Calculated properties

Crystal & Space group & Case & Functional & Calculated band gap [eV] \\
\hline
SnCdPb2Se4 & R3m & under uniaxial strain of -0.8% in the [0001] direction & DD-PBE0 & 0.4 \\
SnHfMg2O6 & R3 & - & HSE06 & 5.7 \\